r2SCAN gives α-strontium metasilicate (C2/c) a directionally averaged linear thermal expansion coefficient α_L at 100 K of 6.5 10⁻⁶/K, a directionally averaged linear thermal expansion coefficient α_L at 200 K of 9.4 10⁻⁶/K, a directionally averaged linear thermal expansion coefficient α_L at room temperature of 10.5 10⁻⁶/K, a directionally averaged linear thermal expansion coefficient α_L at 400 K of 11.1 10⁻⁶/K, a directionally averaged linear thermal expansion coefficient α_L at 500 K of 11.5 10⁻⁶/K and a directionally averaged linear thermal expansion coefficient α_L at 700 K of 11.9 10⁻⁶/K.
r²SCAN+rVV10 gives Sb4Te3 (R-3m) a directionally averaged linear thermal expansion coefficient α_L at 100 K of 14.0 10⁻⁶/K, a directionally averaged linear thermal expansion coefficient α_L at 200 K of 15.0 10⁻⁶/K, a directionally averaged linear thermal expansion coefficient α_L at room temperature of 15.2 10⁻⁶/K, a directionally averaged linear thermal expansion coefficient α_L at 400 K of 15.3 10⁻⁶/K and a directionally averaged linear thermal expansion coefficient α_L at 500 K of 15.2 10⁻⁶/K.
r2SCAN gives BaPtSi (P213) a directionally averaged linear thermal expansion coefficient α_L at 1000 K of 9.3 10⁻⁶/K and a directionally averaged linear thermal expansion coefficient α_L at 1300 K of 9.3 10⁻⁶/K.